First-principles data

Task: estimate the r2SCAN result for B2Rh5Sc3 (P4/mbm, no. 127).
Answer: mass density 8.08 g/cc, E_hull (compound itself excluded from the hull) -53 meV per atom, crystal binding energy relative to isolated atoms 6.11 eV atom⁻¹ and DOS at E_F 0.36 per eV per atom

Task: estimate the r2SCAN+D4 result for ScCO3(OH) (C2/m).
Answer: mass density 2.34 g/cc and E_hull (compound itself excluded from the hull) 73 meV per atom